We ran PET-OMat-S+D3(BJ) (machine-learned potential) on Bi₂S₂Se (R3̄m) and found that its volume of the conventional unit cell (hexagonal axes, Z = 3) is 399.7 Å³.

We ran DFT-r2SCAN on Mn2Pd7Sn3 (I4/mmm) and found that its volume of the unit cell (Z = 2) is 389.5 Å³.

When sodium hydroselenide (NaHSe) (P2₁/m) is calculated with PET-OMAD-S (machine-learned potential), the unit cell volume is 112.5 Å³ and the number of atoms in the cell is 6.

We ran DFT-PBEsol on AsGePZn (Cc) and found that its volume of the unit cell (16 atoms) is 335.5 Å³.

We ran DFT-r2SCAN on AlHf₂Ni₂Sb (R3m) and found that its conventional cell volume (hexagonal axes, Z = 3) is 321.3 Å³ and its volume per atom is 17.85 Å³.

When CoF₄K (P2₁/m) is calculated with r2SCAN+U, the unit cell volume is 188.6 Å³ and the number of formula units Z is 2.

We ran HISS on B1 gallium(III) phosphide and found that its unit cell volume is 131.7 Å³ and its number of atoms in the cell is 8.

When AuBa₂Ga₄Pt₃ (P4̄m2) is calculated with DFT-r2SCAN, the volume of the unit cell (10 atoms) is 214.6 Å³.

We ran DFT-PBE on PbTa2O6 (R3) and found that its conventional cell volume (hexagonal axes, Z = 9) is 1140 Å³.

We ran DFT-r2SCAN on NTaTi (P2₁/m) and found that its cell volume is 76.92 Å³ and its number of atoms in the cell is 6.

When GaSn2 (Fm-3m) is calculated with MACE-MPA-0 (machine-learned potential), the unit cell volume (12 atoms) is 333.7 Å³.

When C₃H₁₀Cl₂N₂O₄ (P1̄) is calculated with HSE06+D3(BJ), the unit cell volume is 410.1 Å³ and the number of atoms in the cell is 42.

We ran DFT-r2SCAN on Cd₂Te₇Zn₅ (R3m) and found that its unit-cell volume (hexagonal axes, 42 atoms) is 1277 Å³.

We ran optB88-vdW+U on CoFeLaP₂ (I4̄m2) and found that its unit-cell volume (10 atoms) is 160.3 Å³.

We ran DFT-r2SCAN on FeTe (I4/m) and found that its cell volume is 358.0 Å³ and its number of formula units Z is 8.

We ran DFT-PBEsol on AlGa₃N₂P₂ (Cm) and found that its volume of the unit cell is 243.0 Å³ and its number of formula units Z is 2.

When AcAlGaH (P3m1) is calculated with DFT-r2SCAN, the unit cell volume (Z = 1) is 81.04 Å³.

When SrCaS4 (P4/nbm) is calculated with DFT-r2SCAN, the unit-cell volume is 269.9 Å³, the number of formula units Z is 2 and the volume per atom is 22.49 Å³.

We ran SCAN+rVV10 on gallium(II) selenide (GaSe) (Fm3̄m) and found that its cell volume (Z = 4) is 162.6 Å³.

We ran DFT-r2SCAN on YMg14Ti (Pm) and found that its cell volume V (Z = 1) is 367.2 Å³ and its volume per atom is 22.95 Å³.

We ran DFT-r2SCAN on PdTi austenite and found that its volume of the unit cell is 31.50 Å³ and its number of formula units Z is 1.

When MnO₄Tl₃ (P6₃) is calculated with r2SCAN+U, the volume of the conventional unit cell is 335.4 Å³ and the number of atoms in the cell is 16.

When Li₂O₄RhY (P2/m) is calculated with DFT-PBEsol, the cell volume V is 82.90 Å³, the number of formula units Z is 1 and the volume per atom is 10.36 Å³.

When Ag₄Zn₂Zr₃ (I4/mmm) is calculated with DFT-r2SCAN, the cell volume is 327.8 Å³, the number of formula units Z is 2 and the volume per atom is 18.21 Å³.